First-principles data

With HSE06 + SOC, we obtain for Ag2InAlTe4 (I-4) a n_i at 900 K of 5.3e+15 cm⁻³.
Calculations on In2PbC (P63/mmc) with r²SCAN yield a B_0 of 65 GPa.
Calculations on LaSbS3 (P21/c) with HSE yield a calculated min. direct gap of 2.65 eV and a calculated E_g (with SOC) of 2.37 eV.
Calculations on the α-cristobalite beryllium fluoride (001) surface (6.6 Å thick) with v2-sregTM yield a calculated minimum direct energy gap of 6.988 eV.
Calculations on Ti2VPd (Ama2) with HSE12s yield a calculated E_g of 0.00 eV.
Calculations on rock-salt NaCl (Fm-3m) with B3LYP yield a calculated E_g of 6.67 eV. Measurements on it find a band gap of 8.97 eV.
With r²SCAN, we obtain for Lu2ReB6 (Pbam) a DOS(E_F) (with SOC) of 0.17 per eV per atom.
With r²SCAN, we obtain for Ti2PdAl (Cmmm) a Re(ε) at 633 nm of -2.7 and an ε_2 at 633 nm of 17.
Calculations on ZrSiSe/GaSe monolayer with r2SCAN+rVV10 yield an energy per unit area to separate the interface into unrelaxed slabs of 0.244 J/m^2, a vertical separation d_z at the interface of 3.46 angstrom, a contact work function of 4.96 eV and a vacuum level shift on adding the 2D layer of -0.0353 eV.
With r2SCAN+rVV10 with HSE06 band edges, we obtain for a missing tin atom (VSn) in Zr3Sn2Se8 (C2/m) (remark: further charges may be stable) a trap level E_t − E_v (-2/0) of 0.06 eV and a trap depth E_c − E_t (-2/0) of 0.84 eV.
Calculations on Ca2Mg2NiAs3 (P63/mmc) with r²SCAN yield a magnetization M of 0.06 μB/atom.
Calculations on ScSbSe3 (R3m) with r2SCAN and r2SCAN+rVV10 yield an electronic part of the relative permittivity (ε_el) of 12.2, an ε_ionic of 26.3, an index of refraction of 3.49, a birefringence Δn of 0.730, a below-gap reflectance of 0.307 and an electronic polarizability volume of 24.0 Å³ per formula unit.
Calculations on TaNbWC2 (P2/m) with GGA-PBEsol yield an average DOS within approximately ±0.4 eV of the Fermi level of 0.459 states/eV per atom, a shear modulus (VRH average) of 149.4 GPa, a VRH Young's modulus of 384.8 GPa, a max. Γ phonon freq. (computed cell) of 673.8 cm^-1, an alloy formation enthalpy from the R-3m parent compounds TaNb2C2 and TaW2C2 of -8.403 meV per atom and a Poisson's ratio from the Hill-averaged bulk and shear moduli of 0.288.
Calculations on Tl2SCl6 (Fm-3m) with LDA yield a mean atomic volume of 23.0 Å³/atom.
With PET-OMat-S (machine-learned potential), we obtain for Au3Ge (Imm2) a mean atomic volume of 18.7 Å³/atom.
Calculations on the CuAlF6 (11-20) surface (R-3) (7.3 Å thick) with SevenNet-l3i5 (machine-learned potential) yield a specific surface energy of 0.44 J/m^2.
With r2SCAN+rVV10, we obtain for LiHgI3 (Cmc21) an effective mass of holes in the b direction of 1.7 m0, a hole effective mass along a of 2.0 m0 and a hole eff. mass (c direction) of 2.6 m0.
With r2SCAN+U, we obtain for Ti2VO5(OH) (P21/c) a V local moment of 1.50 Bohr magnetons.
Calculations on RbIn(SeO3)2 (Pnma) with HSE yield a calculated E_g of 4.83 eV.
Calculations on a tantalum-for-niobium substitution (TaNb) in Nb2O2(SO4)3 (Pna21) (4a site at (0.06, 0.12, 0)) with r2SCAN with HSE06 band edges yield a PL band width W(300 K) for electron capture by the +1 state of 0.88 eV.
Calculations on 2H-silicon (sheared by +3% between the [1-100] and [0001] axes) with modified Tersoff (force field) yield a total energy per atom referenced to zero strain of 3.302 meV per atom and a shear component of the stress tensor of 1.746 GPa.
Calculations on HfZrGe (I4/mmm) with r²SCAN yield a plasma frequency of 4.00 eV, a root mean square (RMS) electron velocity on the Fermi surface of 4.45 ×10⁵ m/s, a ρλ of 14.3 ×10⁻¹⁶ Ω m², a minimum unscreened plasma frequency of 3.26 eV, a largest intraband plasma frequency of 4.33 eV and a figure of merit ρλ along the optimal transport axis of 12.8 ×10⁻¹⁶ Ω m².
With r²SCAN, we obtain for SnTaSe2 (C2) an unscreened Drude plasma energy of 3.69 eV, a lowest of the three principal unscreened plasma energies of 2.47 eV, a lowest plasmon excitation energy of 19.03 eV, a solar absorptance of an opaque sample of 47 %, a VLT (10 nm film) of 40 % and a width of the hyperbolic region of 0.00 eV.
With r2SCAN+rVV10 with HSE06 band edges, we obtain for a missing oxygen atom (VO) in Bi3O2S3 (I4/mmm) a trap level E_t − E_v (+1/+2) of 0.84 eV, a trap depth E_c − E_t (+1/+2) of 0.00 eV, a trap level E_t − E_v (0/+1) of 0.84 eV and a trap depth E_c − E_t (0/+1) of 0.00 eV.
Calculations on VTe2/phosphorene monolayer with r2SCAN+rVV10 with HSE06 band edges (remark: this method failed a lab check: a barrier's change between two contacts, against spectra) yield an electron Schottky barrier of 0.938 eV and a hole Schottky barrier of 0.579 eV.
Calculations on a nitrogen-for-oxygen substitution (NO) in calcite-type indium borate with r2SCAN with HSE06 band edges yield a 300 K emission peak width (FWHM) for capture of a VBM hole by the -1 charge state of 0.73 eV.
With r2SCAN+U, we obtain for Na14Fe2O9 (P-1) an energy above hull (E_hull) of 45 meV per atom and a mass density of 2.75 g/cm3.
With r2SCAN+rVV10, we obtain for the (001) surface of Sr3Au4Sb2 (C2/m) (ending in Au over Sr and Sb) a workfunction of 3.73 eV.
Calculations on LaZrIn2 (P4/mmm) with r²SCAN yield an imaginary part of the interband dielectric function at 3 eV of 15 and an imaginary part of the interband dielectric function at 5 eV of 11.
With r2SCAN + SOC, we obtain for Ti2CoNiPt2Zn2 (P-4m2) a magnetocrystalline anisotropy constant of -0.19 MJ/m³ and a magnetic anisotropy energy (MAE) of -0.13 meV per magnetic atom.
Calculations on C2H7N3O2 (P-1) (at 1 gigapascals) with rev-vdW-DF2 yield a calculated E_g of 3.66 eV.
With r²SCAN, we obtain for LaMg2Sn (P4/mmm) a plasma frequency of 4.38 eV, a root mean square (RMS) electron velocity on the Fermi surface of 6.87 ×10⁵ m/s, a ρλ of 18.1 ×10⁻¹⁶ Ω m², a minimum unscreened plasma frequency of 4.35 eV, a largest intraband plasma frequency of 4.40 eV and a figure of merit ρλ along the optimal transport axis of 17.7 ×10⁻¹⁶ Ω m².